With mBEEF, we obtain for Ba2CdO3 (P-3m1) a cell volume V of 110.2 Å³ and a number of formula units Z of 1.
With TM, we obtain for orthorhombic WMoPtNi intermetallic (Pmmm) a unit cell volume of 56.42 Å³, a number of formula units Z of 1 and a volume per atom of 14.10 Å³.
With vdW-DF3-opt2, we obtain for orthorhombic HfMoSi (hafnium molybdenum silicide) (Fmmm) a unit cell volume of 385.5 Å³ and a number of atoms in the cell of 24.
With r2SCAN meta-GGA, we obtain for orthorhombic CsSbO2 (Pbcm) a unit cell volume of 400.6 Å³, a number of formula units Z of 4 and a volume per atom of 25.04 Å³.
With PET-MAD-S 1.6+D3(BJ) (machine-learned potential), we obtain for tetragonal TlNa2CuO2 (thallium sodium copper oxide) (I4mm) a cell volume of 187.4 Å³ and a number of formula units Z of 2.
Calculations on CoB (Pnma) with PET-OMat (a learned potential that was trained on PBE), at its own relaxed structure and not DFT's yield a volume of the conventional unit cell of 62.16 Å³ and a number of atoms in the cell of 8.
Calculations on cubic Sc4Ru7Ge6 (scandium ruthenium germanide) (Im-3m) with r2SCAN meta-GGA yield a volume of the unit cell of 533.5 Å³ and a number of atoms in the cell of 34.
Calculations on L12 Ni3Fe (Pm-3m) with LAK yield a volume of the unit cell of 45.90 Å³, a number of formula units Z of 1 and a volume per atom of 11.47 Å³.
Calculations on tetragonal Ba2YCu3O6 with r2SCAN+U yield a unit-cell volume of 176.3 Å³ and a number of formula units Z of 1.
Calculations on NiAs-type BaO with r2SCAN meta-GGA yield a unit cell volume of 82.16 Å³ and a number of formula units Z of 2.
Calculations on GaB5N5P (P3m1) with GFN1-xTB (tight binding) yield a conventional cell volume of 123.3 Å³ and a number of formula units Z of 1.
With DFT (PBEsol), we obtain for monoclinic InGaNSb (Pm) a unit cell volume of 162.7 Å³ and a number of atoms in the cell of 8.
Calculations on rhombohedral Sc2Se2Te (R3m) with DFT-LDA yield a unit-cell volume (hexagonal axes, 15 atoms) of 361.1 Å³.
With BEEF-vdW, we obtain for cubic KAc2OsSe6 (potassium actinium osmium selenide) (Fm-3m) (remark: doubtful) a volume of the conventional unit cell (40 atoms) of 1147 Å³ and a volume per atom of 28.68 Å³.
Calculations on ScInPbCl6 (P312) with r2SCAN meta-GGA yield a volume of the unit cell of 285.6 Å³, a number of atoms in the cell of 9 and a volume per atom of 31.73 Å³.
Calculations on high-temperature LaBO3 with r2SCANh yield a unit cell volume of 128.0 Å³, a number of atoms in the cell of 10 and a volume per atom of 12.80 Å³.
Calculations on orthorhombic NiMgGa intermetallic (Amm2) with HSE12s yield a unit cell volume (12 atoms) of 194.4 Å³.
Calculations on rhombohedral AlN (aluminum nitride) (R3m) with DFT (PBEsol) yield a volume of the conventional unit cell (hexagonal axes) of 314.3 Å³ and a number of atoms in the cell of 30.
Calculations on monoclinic PdGeS (Cc) with r2SCAN+rVV10 yield a unit cell volume of 218.2 Å³ and a number of formula units Z of 4.
Calculations on tetragonal Sr2HfNbO6 (strontium hafnium niobium oxide) (P4/mmm) with DFT (PBE) yield a volume of the conventional unit cell (10 atoms) of 138.6 Å³.
With DFT (PBEsol), we obtain for cubic TiCuIrAl intermetallic (F-43m) a unit cell volume (16 atoms) of 220.2 Å³.
With r2SCAN+rVV10, we obtain for monoclinic Cu2InS3 (copper indium sulfide) (Cc) a volume of the unit cell (Z = 4) of 469.2 Å³ and a volume per atom of 19.55 Å³.
Calculations on orthorhombic LaZn4 intermetallic (Cmcm) with r2SCAN meta-GGA yield a unit cell volume (20 atoms) of 386.7 Å³.
With HSE06 hybrid DFT, we obtain for Y2GaC (R-3m) a cell volume (hexagonal axes, Z = 3) of 257.5 Å³.
With HSE06 hybrid DFT, we obtain for orthorhombic V2H (vanadium hydride) (C222) a unit cell volume (6 atoms) of 57.03 Å³.
Calculations on tetragonal ordered Sc2Mg0.5Zn0.5 (P4/mmm) with r2SCAN meta-GGA yield a unit cell volume (6 atoms) of 134.7 Å³ and a volume per atom of 22.45 Å³.
With r2SCAN+rVV10, we obtain for Rb3LiF4 (R-3c) a volume of the conventional unit cell (hexagonal axes) of 906.7 Å³ and a number of formula units Z of 6.
With PET-OMAD-S+D3(BJ) (machine-learned potential), we obtain for trigonal ZnB2C8N8 (P-3m1) a unit cell volume of 280.1 Å³ and a number of atoms in the cell of 19.
Calculations on triclinic Y15Ag16GaSe32 (yttrium silver gallium selenide) (P1) with revTPSS yield a unit cell volume (Z = 1) of 1546 Å³ and a volume per atom of 24.15 Å³.
Calculations on RbTlAu2S2 (Amm2) with r2SCAN+rVV10 yield a cell volume (Z = 2) of 330.6 Å³.
With optB88-vdW, we obtain for Pb4CdS2Se3 (R-3m) a unit-cell volume (hexagonal axes, Z = 3) of 849.7 Å³ and a volume per atom of 28.32 Å³.
Calculations on triclinic AgPb27Ti2O33 (silver lead titanium oxide) (P1) with r2SCAN+rVV10 yield a unit cell volume (63 atoms) of 1142 Å³.